First-principles data

Q: What does r²SCAN give for cubic WTeO6 (Fm-3m, no. 225)?
A: The mean net atomic charge of W from Bader analysis is 3.28 e, the mean net atomic charge of Te from Bader analysis is 3.72 e and the mean net atomic charge of O from Bader analysis is -1.17 e.